Simulation summary

- CaRu₂CP (#63): r2SCAN meta-GGA unit-cell volume (Z = 4) 293.2 Å³
- PbDy₂Si₂S₈ (#15): r2SCAN meta-GGA unit cell volume (Z = 4) 1185 Å³, volume per atom 22.78 Å³
- stannite-type CZGSe: DFT (PBEsol) unit cell volume 342.3 Å³, number of formula units Z 2, volume per atom 21.40 Å³
- copper gallium aluminum selenide Cu₂GaAlSe₄ (#121): r2SCAN meta-GGA unit cell volume (16 atoms) 346.9 Å³, volume per atom 21.68 Å³